Simulation summary

Q: What does r2SCAN give for TlTm(SO4)2 (C2/m)?
A: The occupation n_6s per Tl atom is 2.0, the DOS-weighted average of E − E$_{VBM}$ over occupied Tl 6s states is -1.70 eV, the occupation n_6p per Tl atom is 0.4, the DOS-weighted average of E − E$_{VBM}$ over occupied Tl 6p states is -3.19 eV, the occupation n_5d per Tm atom is 1.2 and the DOS-weighted average of E − E$_{VBM}$ over occupied Tm 5d states is -4.23 eV.

Task: estimate the r2SCAN result for Cu2Au3Al (Cmmm).
Answer: bare Drude plasma energy 7.67 eV, minimum unscreened ħω_p over polarizations 7.47 eV, Q$_{LSP}$ (−ε′/ε″) at 633 nm 2.4, solar-weighted absorptance of an optically thick sample 20 %, daylight transmission at 10 nm thickness 45 % and energy width ΔE of the hyperbolic window 0.00 eV

Task: estimate the EAM (force field) result for TiWAl$_{10}$ (P312, trigonal) (biaxially strained by +1.5% in the (0001) plane).
Answer: cell volume per atom 17.3 A^3/atom

Q: What does r2SCAN give for triclinic AgSiF₆ (P-1, no. 2)?
A: The Curie point temperature is 2.7 K, the magnetic ordering temperature in the mean-field approximation is 4.2 K, the Θ$_{CW}$ is 4.2 K, the energy width of the spin-wave spectrum is 3.9 meV, the quadratic spin-wave dispersion coefficient is 5.7 meV Å² and the micromagnetic exchange stiffness is 0.02 pJ/m.

Task: estimate the r2SCAN result for Tl$_{3}$AlCr$_{2}$Se$_{6}$ (C2/m, monoclinic).
Answer: magnitude of the spin contribution to the chromium magnetic moment in the presence of SOC 2.99 μB and total m$_{s}$ (with SOC) 6.01 μB per formula unit

Task: estimate the r2SCAN result for gallium phosphite (P6$_{3}$/m, hexagonal).
Answer: calculated E$_{g}$^dir 6.36 eV

Task: estimate the r2SCAN+rVV10 result for Ca4LaY3Se8 (R-3m).
Answer: C$_{abs}$/V of a small sphere in water (400–700 nm) 11 μm²/μm³ and C$_{abs}$/V of a small sphere in water (700–1350 nm) 32 μm²/μm³

Task: estimate the r2SCAN result for a (010)-oriented AlCrP$_{2}$O$_{2}$N$_{4}$ surface (Pmc2$_{1}$, orthorhombic).
Answer: surface ionization potential 7.48 eV